DFT results

When Y2MnCuC [P4/mmm] is calculated with r²SCAN, the calculated band gap is 0.0 eV.